## ScHf4N4 (I4/m)
the Boltzmann equation for a metal (r2SCAN, scaled by Ziman's formula, with PBEsol's spin-orbit correction) results
phonon contribution to the electrical resistivity at 77 K (Ziman formula): 3.48 uOhm cm